Calculated properties

| Formula | Symmetry | Theory | Remark | Result |
|---|---|---|---|---|
| cubic MoAl | Fd-3m | r2SCAN+SOC | doubtful: the average over energy may be far from the value at the Fermi level itself, and can even change the other way | DOS within ~0.4 eV of EF 0.324 states/eV per atom |
| Sc2Os3Al | P63/mmc | r2SCAN | - | Allen-Dynes logarithmic average frequency ωln calculated with the r2SCAN functional 10.6 meV; clean-limit London penetration depth (r2SCAN) 80 nm; clean-limit coherence length 25 nm; relative width of the superconducting gap distribution on the Fermi surface (r2SCAN functional) 50 %; r2SCAN product λ⟨ω²⟩ of EPC constant and mean square phonon frequency 183 meV² |
| orthorhombic ZrCu7Al5 | Imm2 | r2SCAN | - | bandwidth of hyperbolic dispersion 0.00 eV; avg. Im ε_inter for λ from 800 to 2500 nm 42 |
| tetragonal InAl2P2As | I-4m2 | PBEsol | - | hole eff. mass (directional harmonic avg.) 0.243 mₑ; Hill-averaged shear modulus GH 38.86 GPa; isotropic Young's modulus in the Voigt–Reuss–Hill (VRH) scheme 99.45 GPa; elastic stiffness c11 135.7 GPa; elastic stiffness c12 33.11 GPa |